MgCu2Be3 [R3m] was studied in r2SCAN, where its volume of the conventional unit cell (hexagonal axes) equals 192.1 Å³ and its number of atoms in the cell equals 18.
Within HSE06, Sr3VSb3 [Cmce] is found to have a unit cell volume of 1947 Å³ and a number of atoms in the cell of 56.
Within HSE06+D3(BJ), C14N2H6SeO [P1, no. 1] is found to have a volume of the unit cell (Z = 1) of 251.2 Å³.
RuFe2ZnC [P4/mmm, no. 123] was studied in PBEsol, where its unit cell volume equals 56.22 Å³, its number of formula units Z equals 1 and its volume per atom equals 11.24 Å³.
Within PET-OMat-S (machine-learned potential), Sc4BiSe3 [Fmmm, no. 69] is found to have a cell volume (32 atoms) of 717.3 Å³.
Bi2MgHfO6 [P21/c, no. 14] was studied in r2SCAN, where its volume of the unit cell (Z = 2) equals 258.6 Å³.
Within r2SCAN, Nb4B2SnSe [P-6m2, no. 187] is found to have a unit cell volume (8 atoms) of 126.8 Å³.
Within rSCAN, Hf2SnGeO8 [Cmm2] is found to have a cell volume V of 276.5 Å³ and a number of formula units Z of 2.
Within r2SCAN, potassium auride oxide [Pm-3m, no. 221] is found to have a unit cell volume of 142.6 Å³ and a number of formula units Z of 1.
Ca2Co2Br [P63/mmc, no. 194] was studied in r2SCAN, where its cell volume (10 atoms) equals 222.5 Å³.
Within PBE+D3(BJ), Cs2AgInI6 [Fm-3m] is found to have a cell volume of 1676 Å³ and a number of atoms in the cell of 40.
Within PBEsol, Mg2Cu3S4Te [R3m, no. 160] is found to have a conventional cell volume (hexagonal axes, 30 atoms) of 612.2 Å³ and a volume per atom of 20.41 Å³.
copper antimony ditelluride [R3m, no. 160] was studied in PET-MAD-S 1.6 (machine-learned potential), where its unit cell volume (hexagonal axes, Z = 3) equals 383.0 Å³.
Within r2SCAN, Mg5Pb3S4Se2Te2 [I4mm, no. 107] is found to have a unit cell volume (Z = 2) of 780.6 Å³.
Within PBE, Rb2Au3In [Pmma, no. 51] is found to have a volume of the unit cell (Z = 2) of 363.5 Å³.
Within PET-OMat-S (machine-learned potential), CoNiO2 [R-3m, no. 166] is found to have a unit cell volume (hexagonal axes, 12 atoms) of 115.8 Å³.
IrAg2CuAl2 [P-4m2, no. 115] was studied in PBEsol, where its cell volume V equals 104.9 Å³ and its number of atoms in the cell equals 6.
Within LDA, ScSb3SeTe5 [Pm] is found to have a volume of the unit cell of 294.0 Å³ and a number of formula units Z of 1.
SrAg3Al2 [Cmcm] was studied in r2SCAN, where its unit cell volume equals 514.1 Å³ and its number of atoms in the cell equals 24.
Within r2SCAN, InBTeF4 [F-43m, no. 216] is found to have a unit-cell volume of 431.1 Å³, a number of formula units Z of 4 and a volume per atom of 15.40 Å³.
WNF [P21/c, no. 14] was studied in r2SCAN, where its unit-cell volume equals 148.3 Å³, its number of atoms in the cell equals 12 and its volume per atom equals 12.36 Å³.
Within PBEsol, BaMg2Cu2 [Fmmm] is found to have a cell volume V (Z = 4) of 454.7 Å³.
Within PBE, Li2SiO3 [Cmc21] is found to have a volume of the conventional unit cell (Z = 4) of 242.9 Å³ and a volume per atom of 10.12 Å³.
Within PET-OMat-S (machine-learned potential), Cu4InBi [F-43m, no. 216] is found to have a conventional cell volume of 396.3 Å³ and a number of formula units Z of 4.
Within MACE-MPA-0 (machine-learned potential), zinc aluminate spinel is found to have a volume of the unit cell (Z = 8) of 547.0 Å³.
WMo3S3Se5 [P3m1] was studied in GFN1-xTB (tight binding), where its unit-cell volume equals 226.6 Å³ and its number of atoms in the cell equals 12.
Rb2AuCuSe2 [C2/m, no. 12] was studied in rev-vdW-DF2, where its unit-cell volume (Z = 2) equals 413.8 Å³.
Within PBEsol, Ta4Pb4SeS7 [Cm] is found to have a volume of the unit cell of 689.6 Å³ and a number of formula units Z of 2.
Within PET-MAD-S 1.6 (machine-learned potential), CuSbF4 [Cmmm, no. 65] is found to have a unit cell volume of 179.2 Å³ and a number of atoms in the cell of 12.
Within r2SCAN, RbZr2N3 [I4/mmm] is found to have a volume of the conventional unit cell (12 atoms) of 192.6 Å³.
Within r2SCAN, Cu2FeGe3 [Cmmm, no. 65] is found to have a volume of the conventional unit cell (Z = 2) of 180.8 Å³ and a volume per atom of 15.07 Å³.
Within r2SCAN, La3AgSiS7 [P63, no. 173] is found to have a volume of the conventional unit cell (24 atoms) of 554.6 Å³.